1. rhombohedral PtNi (R-3m, No. 166): r2SCAN+rVV10 magnetic moment per atom 0.56 μ_B/atom; vs expt.: PtNi (disordered, Fm-3m): saturation moment per atom 0.25 μB (disordered, vibrating sample magnetometer)
2. hexagonal Fe2Mo3O8 (P63mc, No. 186): LAK (remark: in its own antiferromagnetic order) magnetic moment per atom 0.00 μ_B/atom
3. trigonal Pd2Pt7 (P-31m, No. 162): r2SCAN magnetic moment per atom 0.15 μ_B/atom
4. CaNi4O8 (R-3m): r2SCAN+U magnetic moment per atom 0.00 μ_B/atom
5. rhombohedral CsTcF6 (R-3m, No. 166): r2SCAN magnetic moment per atom 0.25 μ_B/atom
6. cubic Co3Al(110) (Fm-3m, No. 225), 5.9 Å thick film: HISS (remark: doubtful: the cells may be in different spin or electronic states, so their differences needn't come from the stated change) magnetic moment per atom 1.31 μ_B/atom
7. tetragonal FeNi4Cd3 (P4/mmm, No. 123): PBEsol magnetic moment per atom 0.47 μ_B/atom
8. cubic TiV3 (Fm-3m, No. 225): r2SCAN magnetic moment per atom 0.22 μ_B/atom
9. Hf3Mn2Co (P4/mmm): revTPSS magnetic moment per atom 0.06 μ_B/atom
10. hexagonal Nb4P3N (P63/mmc, No. 194): r2SCAN+rVV10 magnetic moment per atom 0.00 μ_B/atom
11. rhombohedral NiMn2TiO6 (R3, No. 146): HSE06 magnetic moment per atom 0.60 μ_B/atom
12. FeV2(PO4)3 (P-1): r2SCAN+U magnetic moment per atom 0.39 μ_B/atom